Simulation summary

| compound | space group | system | theory | remark | result |
|---|---|---|---|---|---|
| Pd2GeO6 | C2/m | sheet, 3 layers | rVV10 | - | cleaving energy 0.48 J m-2 |
| Cu2SrAs2 | #139 | - | r2SCAN | - | absolute value of the nuclear quadrupole coupling constant of copper 0.672 MHz; highest zero-field quadrupole resonance frequency of the Cu nuclei 0.336 MHz; electric field gradient V_zz at As 17.4 ×10²¹ V/m²; EFG asymmetry parameter η at the As site 0.00; absolute value of the nuclear quadrupole coupling constant of arsenic 131 MHz; highest zero-field quadrupole resonance frequency of the As nuclei 65.5 MHz |
| Sr2Ni4AlGe3 | P-4m2 | neutral Ge vacancy (4-fold site), 30-atom cell, from the pure elements | HSE06 | doubtful: it includes the strain energy of another functional's geometry | E_form 2.53 eV |
| Hf3NbTi2C6 | C2/m | neutral Nb-on-Hf antisite (site 1 of 2), 24-atom cell, from the pure elements | r2SCAN | - | E_form 0.73 eV |
| C10H13Cl2N3O4 | P-1 | - | r²SCAN+rVV10 | - | electron effective mass along a direction 6° from [1−10] 4.9 mₑ; electron effective mass along a direction 4° from [110] 7.1 mₑ; electron effective mass m_e* at 3° from the (001) normal 30 mₑ |
| CuAgLa2 | #225 | - | HSE06 | without LO-TO splitting | maximum zone-center phonon frequency (no LO-TO splitting) 103 cm⁻¹ |
| Ru2B3 | #194 | - | PBEsol+DMFT | - | largest paramagnetic-state d-shell local moment at long times 0.063 μB; largest unscreened (instantaneous) d-shell local moment 1.513 μB; QP mass enhancement 1.113 |
| C22H18CuLu2N2O18 | P-1 | - | r²SCAN+rVV10 | - | electron occupation of the 2p subshell per nitrogen atom 3.4; band center ε_2p − E_VBM of occupied N states -5.18 eV; electron occupation of the 1s subshell per hydrogen atom 0.6; band center ε_1s − E_VBM of occupied H states -5.86 eV; electron occupation of the 5d subshell per lutetium atom 1.2; band center ε_5d − E_VBM of occupied Lu states -4.74 eV |
| β-Si3N4 | #176 | O_N-V_N associate | r2SCAN | the host may rearrange around O_N–v_N(-4); O_N–v_N(-4) may not be converged; the host may rearrange around O_N(-3); some electrons of O_N(-3) may be the host's own | association energy (positive means attraction) for O_N^3- + V_N^- → (O_N-V_N)^4- 1.08 eV |
| SnCo2La5 | #140 | - | r2SCAN | - | ρ_calc 6.81 g cm⁻³ |
| Pd12Ti6Mg | #148 | - | r2SCAN | - | mean Mg Bader volume 5.5 Å³; mean Ti Bader volume 10.4 Å³; mean Pd Bader volume 18.5 Å³ |
| LaMn2SiN | Cmcm | at 600 K | r2SCAN | - | κ_L 4.9 W m⁻¹ K⁻¹; κ_L (isotopically pure) 5.0 W m⁻¹ K⁻¹; phonon thermal conductivity for a grain size of 100 nm 3.4 W m⁻¹ K⁻¹; phononic thermal diffusivity 2.0 mm²/s; C_V per unit volume 2.49 MJ/(m³ K); heat-capacity-weighted relative anharmonic linewidth (% of phonon frequency) 2.0 |
| Zr2V4Al3N3 | C2/c | - | r2SCAN | - | d ln μ/d ln V of the magnetic moment μ 9.38; bulk modulus under hydrostatic loading 159 GPa |
| film of MgGeP2(110) [I-42d] on Sr2B2O5(001) [P2_1/c] | - | - | r²SCAN+rVV10 | - | work of separation per unit area 1.17 J m-2; shortest interatomic distance across the interface 1.99 Å; interfacial dipole shift 3.06 eV |
| Ga9Co13 | #12 | - | r2SCAN | - | shortest Co–Ga bond length 2.39 Å; Co–Co nearest-neighbor distance 2.44 Å |
| LaSeO4F | #12 | - | r2SCAN | - | electric field gradient V_zz at La -8.29 ×10²¹ V/m²; EFG asymmetry parameter η at the La site 0.77; absolute value of the nuclear quadrupole coupling constant of lanthanum 41.3 MHz; highest zero-field quadrupole resonance frequency of the La nuclei 8.29 MHz; electric field gradient V_zz at Se 3.57 ×10²¹ V/m²; EFG asymmetry parameter η at the Se site 0.99 |